Simulation summary

Mo2W3 (space group I4/mmm, tetragonal) by PET-OMat-S (machine-learned potential) → unit cell volume 160.2 Å³, number of formula units Z 2
B2O6PbZn (space group P2_1/c, monoclinic) by r2SCAN → unit cell volume 410.0 Å³, number of formula units Z 4
InMn6Sn5Tm (space group P-6m2, hexagonal) by PBE → unit cell volume (13 atoms) 231.9 Å³
CoFePt2Ni4 (space group Pmmm) by EAM (force field) → unit cell volume (Z = 1) 92.65 Å³, volume per atom 11.58 Å³